{"formula": "K2CrO4", "sg": "Pnma", "xc": "RPBE", "remark": "it relaxed far from the starting structure", "highest phonon frequency as q → 0 including the nonanalytic term [cm⁻¹]": 933}
{"formula": "Ti₂AlC MAX phase", "xc": "r²SCAN-L", "remark": "the same as without the splitting, since it is a metal in r²SCAN-L", "highest phonon frequency as q → 0 including the nonanalytic term [cm⁻¹]": 641}